scheelite-type SrMoO4 in I41/a (start: r²SCAN) was studied in G0W0 from r2SCAN, where its smallest direct quasiparticle gap from G0W0 on top of r2SCAN equals 6.23 eV and its minimum direct gap minus fundamental gap from G0W0 on top of r2SCAN equals 0.00 eV.
rhombohedral CoO(OH) in R3m was studied in G0W0 from r2SCAN, where its smallest direct quasiparticle gap from G0W0 on top of r2SCAN equals 2.77 eV and its minimum direct gap minus fundamental gap from G0W0 on top of r2SCAN equals 0.11 eV.